Calculated properties

a-Hf25Ni55Zr20 by r²SCAN (remark: a learned potential made the glass; this method failed its lab check) => total thermal conductivity at 300 K 4.63 W/(m K), electronic thermal conductivity at 300 K 4.11 W/(m K), vibrational thermal conductivity at 300 K 0.52 W/(m K)